Computed values

We ran r2SCAN meta-GGA on MnAl (space group Pm-3m) (+1% biaxial strain in the (110) plane) and found that its net spin moment is 1.61 Bohr magnetons per atom.
We ran r2SCAN meta-GGA on Ba6Mg23Si (space group Fm-3m, no. 225) and found that its net spin moment is 0.00 Bohr magnetons per atom.
We ran r2SCAN+U on TlCuPuBr5 (space group C2/c) and found that its net spin moment is 0.62 Bohr magnetons per atom.
When Rb2LiNbS4 (space group P-1) is calculated with r2SCAN+rVV10, the net spin moment is 0.00 Bohr magnetons per atom.
When Ce2AuZnSi2 (space group P-6m2, no. 187) is calculated with DFT (PBEsol), the net spin moment is 0.20 Bohr magnetons per atom.
When BiMnO4 (space group I41/amd, no. 141) is calculated with r2SCAN meta-GGA, the net spin moment is 0.00 Bohr magnetons per atom.
When BeNiPdO4 (space group Imma, no. 74) is calculated with r2SCAN+U, the net spin moment is 0.00 Bohr magnetons per atom.
When Ba4Y2Cu6NiO15 (space group Cm) is calculated with r2SCAN+U, the net spin moment is 0.01 Bohr magnetons per atom.